First-principles data

Cr3Co2SiN [Fd-3m]
functional: r²SCAN
unit-cell volume: 1187 Å³
number of formula units Z: 16